Calculated properties

When GaPd2Sc [P63/mmc] is calculated with r²SCAN, the interband ε2 (0.5 eV) is 82, the interband ε2 (0.75 eV) is 32, the interband ε2 (1 eV) is 20, the interband ε2 (1.25 eV) is 17, the interband ε2 (1.5 eV) is 11 and the interband ε2 (2 eV) is 7.3.
We ran r²SCAN on Co2MoTa [Pmmm] (remark: doubtful) and found that its mean Fermi velocity is 3.882 10⁵ m/s.
When the O-Hf pair (O_i–Hf_Si) in α-quartz SiO2 is calculated with PBE0 (remark: Hf_Si–O_i(+1) is lower with its parts further apart), the transition level above valence band (+2/+1) is 1.55 eV and the transition level above valence band (+1/0) is 1.82 eV.
When CuLi4H5 [R-3m] is calculated with r²SCAN, the calculated least direct gap is 1.38 eV.
When In5RhBa [P4/mmm] is calculated with r²SCAN, the nearest neighbours (Rh–In) is 2.81 Å and the nearest neighbours (Ba–In) is 3.39 Å.
We ran HSE06 on Nb2PtSe4S2 [C2/m] and found that its calculated band gap is 0.00 eV.
We ran r²SCAN+rVV10 on AlSiNSeF2 [Cc] and found that its energy of formation is -2.23 eV per atom.
We ran HSE06 with spin-orbit coupling on ThHgTe2 [Fm-3m] and found that its calculated band gap is 0.45 eV.
We ran PET-MAD-S 1.6 (machine-learned potential) on TaTlRa2O6 [Fm-3m] and found that its bulk modulus is 119 GPa.
We ran r²SCAN on Sc4RuBi [C2/c] and found that its resistivity times mean free path along worst axis is 70.7 ×10⁻¹⁶ Ω m² and its spin polarisation of current is -34 %.
We ran HSE06 on substitutional Tm on the Hg site (TmHg) in HgCuAgGeS4 [I-4] (remark: 4f levels left out) and found that its transition level above valence band (+1/0) is 1.04 eV and its transition level below conduction band (+1/0) is 0.00 eV.
When a (11-20)-oriented surface of RhTi2C [R-3m] (t_film = 8.9 Å) is calculated with SevenNet-0 (machine-learned potential), the surface energy is 2.35 J/m².